AgO (P42/m) | r²SCAN | formation energy: -0.14 eV per atom [expt.: Ag2O2 (P21/c): formation enthalpy = -5.8 kcal/mol, or -0.0629 eV/atom (298 K)]